First-principles data

With r²SCAN+U, we obtain for Fe3O(TeO3)3Cl [P2_1/c] a Te–O nearest-neighbor distance of 1.83 Å, a Fe–O nearest-neighbor distance of 1.94 Å and a Te–Cl nearest-neighbor distance of 2.86 Å. With DFT (r2SCAN), we obtain for LiSc2Rh3 [P-3m1] a heat of formation of -0.78 eV atom⁻¹. With r²SCAN with HSE06 band edges, we obtain for interstitial Sc in ScAlO3 perovskite [Pnma] (in the growth that favours it most) (remark: further charges may be stable) a charge-state +2 formation energy (E_F at the VB maximum) of -0.39 eV and a charge-state +1 formation energy (E_F at the VB maximum) of 4.19 eV. Calculations on Ba6TeSe2S3 [C2/m] (at 300 K) with r²SCAN+rVV10 yield a κ_L along a in a single 100 nm grain of 2.0 W/m·K, an intragrain lattice thermal conductivity along b for a grain size of 100 nm of 2.3 W/m·K and a grain-interior phonon thermal conductivity parallel to c at 100 nm grain size of 2.1 W/m·K. Calculations on p-type carriers in Rh2WO6 [P4_2/mnm] with HSE06 with spin–orbit coupling yield a thermopower at 300 K for a doping level of 1e+18 cm⁻³ of 711 μV K⁻¹, a thermopower at 300 K for a doping level of 1e+19 cm⁻³ of 513 μV K⁻¹, a thermopower at 300 K for a doping level of 1e+20 cm⁻³ of 317 μV K⁻¹ and a thermopower at 300 K for a doping level of 1e+21 cm⁻³ of 141 μV K⁻¹. With DFT (r2SCAN), we obtain for SrNi5B2 [Immm] a Drude plasma energy ħΩ_p of 3.73 eV, a v_F,rms of 4.20 ×10⁵ m/s, a product of resistivity and mean free path of 16.3 ×10⁻¹⁶ Ω m², an ω_p,min of 2.86 eV, a plasma frequency along the direction where it is highest of 4.42 eV and a ρλ along the most favorable axis of 12.3 ×10⁻¹⁶ Ω m². With DFT (r2SCAN), we obtain for AlB2-type ZrB2 [P6/mmm] (-1% biaxial strain in the (10-10) plane) a lowest ω_opt(Γ) (< 0 if imaginary) of 460.8 cm^-1. Calculations on ScIrO4 [P2_1/c] with DFT (r2SCAN) yield an average on-site harmonic force constant for scandium of 201 N/m, an average on-site harmonic force constant for iridium of 632 N/m and an average on-site harmonic force constant for oxygen of 221 N/m. With DFT (r2SCAN), we obtain for BaAuGa2Ge [I4mm] an Au–Ga nearest-neighbor distance of 2.62 Å, an Au–Ge nearest-neighbor distance of 2.66 Å and a Ba–Ge nearest-neighbor distance of 3.45 Å. With r²SCAN+rVV10, we obtain for the trigonal SiO2(10-10)/orthorhombic KO(111) interface a minimum atom–atom distance between film and substrate of 2.55 Å. Calculations on BaSiAs2 [I-42d] (at 600 K) with r²SCAN+rVV10 yield a third-order force as a percentage of the second-order force for classical thermal displacements of 26, a percent 4-phonon contribution to τ⁻¹ of heat-carrying phonons of 15 and a percentage contribution of tunneling to thermal conductivity of 16. With r²SCAN+rVV10 with HSE06 band edges, we obtain for H vacancy in C18H6F6N2O4 [P21/c] (site 4e at 0.23 0.73 0.07) (remark: further charges may be stable) a (0/-) charge transition level above the VBM of 3.32 eV and a (0/-) charge transition level below the CBM of 0.08 eV. With DFT (r2SCAN), we obtain for IrB3 [P-6m2] a single-crystal elastic constant C11 of 420 GPa, a single-crystal elastic constant C12 of 197 GPa, a single-crystal elastic constant C13 of 221 GPa, a single-crystal elastic constant C33 of 692 GPa and a single-crystal elastic constant C44 of 135 GPa. With hybrid DFT (HSE06), we obtain for Ba4ZrTi2SnO12 [P6_3mc] an atomic volume of 13.9 Å³ per atom. Calculations on BaCaPdSi3 [Fmmm] with DFT (r2SCAN) yield a Drude plasma energy ħΩ_p of 3.02 eV, a v_F,rms of 4.66 ×10⁵ m/s, a product of resistivity and mean free path of 26.9 ×10⁻¹⁶ Ω m², an ω_p,min of 1.72 eV, a plasma frequency along the direction where it is highest of 3.62 eV and a ρλ along the most favorable axis of 19.3 ×10⁻¹⁶ Ω m². Calculations on Cs2SnGeI6 [R3m] (+2% uniaxial strain along [11-20]) with DFT-PBEsol yield a unit-cell parameter a of 8.475 Å, a c-axis length of 41.22 Å, a density ρ of 4.680 g/cm^3, an avg. NN distance r_NN of 3.198 Å, a minimum first-shell coordination distance d_min of Sn of 3.037 Å and a distance from Sn to its farthest first-shell neighbor of 3.092 Å. Calculations on Na2SrO2 [P-3m1] (elements: metals) with DFT (r2SCAN) yield a formation energy of the most stable exchange antisite pair of 1.22 eV. Calculations on FeGa2S4 [I-42m] with DFT (r2SCAN) yield a mean Fe spin magnetic moment including the spin polarization it induces of 4 Bohr magnetons. Calculations on a (010)-oriented Sc4Sb3Se surface [Cmmm] with DFT (r2SCAN) (remark: on the Sc2SbSe side of (010), N next to Sc, H to Sb and Sc) yield an E_FS(NH3 dissociation, adjacent fragments, r²SCAN) of 0.50 eV. Calculations on HgCdAsBr [Pmma] with r²SCAN and r²SCAN+rVV10 yield a frequency of the highest polar LO mode of 253 cm^-1. With r²SCAN with spin–orbit coupling, we obtain for holes in In2WO6 [P42/mnm] a max. power factor/τ (T = 300 K) of 5.2 ×10¹⁰ W/(m K² s), a max. power factor/τ (T = 600 K) of 14 ×10¹⁰ W/(m K² s) and a max. power factor/τ (T = 900 K) of 22 ×10¹⁰ W/(m K² s). With r²SCAN+U, we obtain for Ba2YCoO5 [P2_1/c] a single-crystal elastic constant C11 of 146 GPa, a single-crystal elastic constant C12 of 48.6 GPa, a single-crystal elastic constant C13 of 69.5 GPa, a single-crystal elastic constant C22 of 171 GPa, a single-crystal elastic constant C23 of 65.2 GPa and a single-crystal elastic constant C33 of 144 GPa. Calculations on CuZnCr4S8 [F-43m] with DFT (r2SCAN) yield a Cu–S nearest-neighbor distance of 2.28 Å, a Zn–S nearest-neighbor distance of 2.31 Å and a Cr–S nearest-neighbor distance of 2.39 Å. With DFT (r2SCAN), we obtain for Mg3Al2 [Cmmm] a V_zz(Al) of 1.40 ×10²¹ V/m², an asymmetry parameter η of the Al EFG tensor of 0.54, an absolute value of eQV_zz/h at the aluminum nucleus of 4.97 MHz and a highest-frequency Al NQR line of 1.42 MHz.